DFT results

* osmium ruthenium phosphide (Os3RuP8) (C2/m, #12): PBEsol cell volume V 347.8 Å³, number of formula units Z 2, volume per atom 14.49 Å³
* Ag2ZrGa (Pmm2): r2SCAN cell volume V (16 atoms) 293.6 Å³, volume per atom 18.35 Å³
* HfNi6Al (P-6m2): r2SCAN cell volume V 94.76 Å³, number of formula units Z 1
* CaH12O6Br2 (P321): vdW-DF-cx cell volume V (Z = 1) 213.9 Å³
* barium nitride (BaN2) (C2/c, #15): PET-OMat-S (machine-learned potential) cell volume V (Z = 4) 232.2 Å³
* In2BiTe (R-3m): r2SCAN+rVV10 cell volume V (hexagonal axes, Z = 3) 358.3 Å³
* GaInSiTe4 (I-4, #82): r2SCAN cell volume V 486.8 Å³, number of formula units Z 2, volume per atom 34.77 Å³
* ruthenium bismuth iron oxide (RuBi2FeO6) (C2/m, #12): PBEsol cell volume V (20 atoms) 242.3 Å³
* Mo4Te7Se (Cm, #8): r2SCAN+rVV10 cell volume V 604.2 Å³, number of atoms in the cell 24
* InAlP2 (P-4m2): PBEsol cell volume V 182.3 Å³, number of atoms in the cell 8
* zirconium titanium carbide (Zr3Ti3C4) (C2, #5): r2SCAN+D3(BJ)-ATM cell volume V 273.3 Å³, number of formula units Z 2
* TiNb4 (C2/m): vdW-DF2 cell volume V 189.2 Å³, number of atoms in the cell 10
* defect chalcopyrite Ga2HgS4: PBEsol cell volume V 310.8 Å³, number of formula units Z 2
* Sc2Sr3O5Br2 (I4/mmm, #139): r2SCAN cell volume V (Z = 2) 428.9 Å³
* FeCrO3F3 (C2/m): PBE cell volume V (Z = 4) 626.2 Å³
* cadmium telluride (CdTe) (R3m, #160): PBEsol cell volume V (hexagonal axes) 1025 Å³, number of formula units Z 15